R-3c Ti2O3(0001) on F-43m CdSe(110), fit 2 / r2SCAN+rVV10 (remark: this method failed a lab check: work of separation) / work of separation 1.33 J m⁻²
defect chalcopyrite ZnIn₂Te₄(100)/monoclinic Al₂O₃(100) stack / r2SCAN+rVV10 / work of separation 0.15 J m⁻² / minimum atom–atom distance between film and substrate 3.13 Å / interface dipole (ID) -0.06 eV